Formula & Space group & Case & Functional & Magnetization M [μB/atom] \\
\hline
Al2PtCo3 & Cm & - & TM & 0.49 \\
AlCo7 & Fm-3m & uniaxial ε_[001] = +1.5%, ε_⊥ = 0 & DFT-LDA & 1.18 \\
Mn3B4 & Immm & - & PBE0 & 0.01 \\
InRhLa4Ge4 & C2/m & - & DFT (r2SCAN) & 0.03 \\